r2SCAN gives the monoclinic Co₂Al₉ (10-2) surface (P2₁/c) (non-spin-polarized) a WF of 4.12 eV.

PBEsol gives rhombohedral Sn₃Si₄C₃ (R3m) (under biaxial strain of +3% in the (0001) plane) a lowest q = 0 optical phonon frequency ν_opt (minus sign if imaginary) of 39.00 cm-1.

r2SCAN+rVV10 gives a cubic BaF₂(110)/orthorhombic BaNb₂O₆(010) junction a work of separation of 0.654 J m-2, a minimum interfacial distance of 2.15 Å and an interface dipole potential of -1.61 eV.

r2SCAN gives rhombohedral Li₂AgGe (R-3m) (remark: metallic, and in good metals electrons carry most of the heat) a ratio of bulk modulus to shear modulus of 1.72, a longitudinal sound velocity vL of 4.36 km s⁻¹, a shear wave velocity of 2.50 km s⁻¹, a Debye-averaged speed of sound of 2.77 km s⁻¹, a characteristic Debye temperature Θ of 333 K and a minimum lattice thermal conductivity of 0.85 W/m·K.

LDA gives trigonal SnGe₄Si₇ (P3m1) a formation energy from the elements of 0.06 eV atom⁻¹.

r2SCAN+rVV10 gives the rhombohedral BaZn(CO₃)₂ (10-14) surface (R-3) a surface formation energy of 0.47 J m-2.

HSE06 predicts that Cs2Cu2TiSe4 (P42/mcm) has a calculated minimum direct band gap of 2.67 eV.

r2SCAN gives La(SH)2Br (P21/m) a modulus of rigidity of 15.8 GPa, a Young's modulus E of 40.4 GPa, a lateral contraction ratio ν of 0.28, a density ρ of 3.81 g/cc, a B of 28.7 GPa and an A^U of 0.85.

r2SCAN+rVV10 predicts that triclinic C₆H₂₂BiCl₆N₃O (P-1) has an EFG Vzz (O) of -15.0 ×10²¹ V/m², an asymmetry parameter of the electric field gradient at O of 0.75, a magnitude of CQ(O) of 9.26 MHz and a highest NQR transition frequency for O of 2.55 MHz.

r2SCAN+U predicts that tetragonal CrGeNbO₆ (P4₂nm) has a pressure coefficient of the band gap dE_g/dP of -12.3 meV/GPa, a calculated volume deformation potential of the band gap aV of 2.84 eV, a calculated rate of change of the minimum vertical gap with the natural logarithm of volume of 2.03 eV, a log-log slope of magnetic moment versus volume of 0.20 and a B of 231 GPa.

r2SCAN+U shifted to the HSE06 gap gives Sr5Ca3Mn7TiO24 (Cm) a calculated absorption onset relative to the band gap of 0.34 eV, a direct absorption edge (α = 10 μm⁻¹) of 2.54 eV, a 589 nm absorption coefficient due to k-conserving transitions of 0.0064 per μm and a theoretical maximum power conversion efficiency of a 0.5 μm thick solar cell from direct absorption of 13.7 %.

r2SCAN with HSE06 band edges gives a La atom occupying a Ba lattice site (LaBa) in tetragonal Ba₃ZnON₂ (P4/mmm) (Wyck. 2h, x/a = 0.5, y/b = 0.5, z/c = 0.28) (remark: further charges may be stable) a (0/+) level relative to the valence band maximum of 1.29 eV and a (0/+) level's depth below the conduction band minimum of 0.00 eV.